Formula & Space group & Theory & Result \\
\hline
Mg3HfZr12 & P4/mmm & r2SCAN & mean Bader atomic volume of magnesium 6.8 Å3; mean Bader atomic volume of hafnium 25.0 Å3; mean Bader atomic volume of zirconium 26.5 Å3 \\
Ca2RuP4 & P21/c & r2SCAN & mean Bader atomic volume of calcium 13.7 Å3; mean Bader atomic volume of ruthenium 16.3 Å3; mean Bader atomic volume of phosphorus 22.9 Å3 \\
tetragonal Mg2Au3Bi & P4/mmm, No. 123 & r2SCAN & mean Bader atomic volume of magnesium 5.7 Å3; mean Bader atomic volume of gold 27.3 Å3; mean Bader atomic volume of bismuth 25.1 Å3 \\
SrNiIrAs2 & I-4m2 & r2SCAN & mean Bader atomic volume of strontium 18.8 Å3; mean Bader atomic volume of nickel 12.8 Å3; mean Bader atomic volume of iridium 21.3 Å3; mean Bader atomic volume of arsenic 22.1 Å3 \\
cubic ScRhIrGa & F-43m, No. 216 & r2SCAN & mean Bader atomic volume of scandium 9.0 Å3; mean Bader atomic volume of rhodium 17.7 Å3; mean Bader atomic volume of iridium 21.0 Å3; mean Bader atomic volume of gallium 11.9 Å3 \\
BiBO3 & R3m & r2SCAN & mean Bader atomic volume of bismuth 18.4 Å3; mean Bader atomic volume of boron 1.6 Å3; mean Bader atomic volume of oxygen 13.9 Å3 \\
monoclinic LiPbRu2O8 & C2/m, No. 12 & r2SCAN & mean Bader atomic volume of lithium 3.1 Å3; mean Bader atomic volume of lead 21.1 Å3; mean Bader atomic volume of ruthenium 12.4 Å3; mean Bader atomic volume of oxygen 16.4 Å3 \\
monoclinic GdUIr2 & P2_1/m, No. 11 & r2SCAN & mean Bader atomic volume of gadolinium 17.3 Å3; mean Bader atomic volume of uranium 19.2 Å3; mean Bader atomic volume of iridium 24.6 Å3 \\
BeSnP2 & I-42d & r2SCAN & mean Bader atomic volume of beryllium 2.4 Å3; mean Bader atomic volume of tin 21.2 Å3; mean Bader atomic volume of phosphorus 28.0 Å3 \\
trigonal CsPbAsCl6 & P312, No. 149 & r²SCAN+rVV10 & mean Bader atomic volume of cesium 39.3 Å3; mean Bader atomic volume of lead 24.7 Å3; mean Bader atomic volume of arsenic 14.1 Å3; mean Bader atomic volume of chlorine 34.0 Å3 \\
rhombohedral Tl2HgPuCl6 & R3, No. 146 & r²SCAN+U & mean Bader atomic volume of thallium 33.4 Å3; mean Bader atomic volume of mercury 48.0 Å3; mean Bader atomic volume of plutonium 18.0 Å3; mean Bader atomic volume of chlorine 34.5 Å3 \\
CsHgSbCl6 & P312 & r²SCAN+rVV10 & mean Bader atomic volume of cesium 39.6 Å3; mean Bader atomic volume of mercury 19.8 Å3; mean Bader atomic volume of antimony 18.8 Å3; mean Bader atomic volume of chlorine 33.7 Å3 \\
C13H14Br2 & P-1 & r²SCAN+rVV10 & mean Bader atomic volume of carbon 9.8 Å3; mean Bader atomic volume of hydrogen 6.9 Å3; mean Bader atomic volume of bromine 36.4 Å3 \\
Sc4NiPd2 & R-3m & r2SCAN & mean Bader atomic volume of scandium 12.2 Å3; mean Bader atomic volume of nickel 20.5 Å3; mean Bader atomic volume of palladium 32.3 Å3 \\
cubic GaTh4Se3 & Pm-3m, No. 221 & r²SCAN+rVV10 & mean Bader atomic volume of gallium 29.2 Å3; mean Bader atomic volume of thorium 24.7 Å3; mean Bader atomic volume of selenium 28.1 Å3 \\
triclinic V4(P4O13)(PO4)(P2O7) & P-1, No. 2 & r²SCAN+U & mean Bader atomic volume of vanadium 7.7 Å3; mean Bader atomic volume of phosphorus 2.8 Å3; mean Bader atomic volume of oxygen 15.2 Å3 \\
orthorhombic Ca3Pt2Sn7 & Cmmm, No. 65 & r2SCAN & mean Bader atomic volume of calcium 15.3 Å3; mean Bader atomic volume of platinum 28.9 Å3; mean Bader atomic volume of tin 29.1 Å3 \\
triclinic Tl2SnS3 & P-1, No. 2 & r²SCAN+rVV10 & mean Bader atomic volume of thallium 30.9 Å3; mean Bader atomic volume of tin 17.7 Å3; mean Bader atomic volume of sulfur 30.5 Å3 \\
orthorhombic K2TiPoS2 & Cmcm, No. 63 & r²SCAN+rVV10 & mean Bader atomic volume of potassium 21.9 Å3; mean Bader atomic volume of titanium 10.4 Å3; mean Bader atomic volume of polonium 56.0 Å3; mean Bader atomic volume of sulfur 31.2 Å3 \\
orthorhombic Nb14InSn & Cmmm, No. 65 & r2SCAN & mean Bader atomic volume of niobium 17.9 Å3; mean Bader atomic volume of indium 20.5 Å3; mean Bader atomic volume of tin 22.4 Å3 \\
monoclinic AgCrTiS4 & P2/m, No. 10 & r2SCAN & mean Bader atomic volume of silver 18.2 Å3; mean Bader atomic volume of chromium 9.5 Å3; mean Bader atomic volume of titanium 8.8 Å3; mean Bader atomic volume of sulfur 24.0 Å3 \\
monoclinic KLi2UBr6 & C2/c, No. 15 & r²SCAN+U & mean Bader atomic volume of potassium 22.2 Å3; mean Bader atomic volume of lithium 4.0 Å3; mean Bader atomic volume of uranium 23.2 Å3; mean Bader atomic volume of bromine 45.5 Å3 \\
Cs3TlSb2 & Ibam & r²SCAN+rVV10 & mean Bader atomic volume of cesium 43.2 Å3; mean Bader atomic volume of thallium 29.5 Å3; mean Bader atomic volume of antimony 56.3 Å3 \\
monoclinic La6As3PS2 & C2/m, No. 12 & r²SCAN+rVV10 & mean Bader atomic volume of lanthanum 22.8 Å3; mean Bader atomic volume of arsenic 34.4 Å3; mean Bader atomic volume of phosphorus 32.7 Å3; mean Bader atomic volume of sulfur 30.1 Å3 \\